CdP2 (Pna21) by r2SCAN meta-GGA -> E_g (r2SCAN, 300 K) 1.46 eV [observed: CdP2 (phase not stated): band gap = 2.02 eV]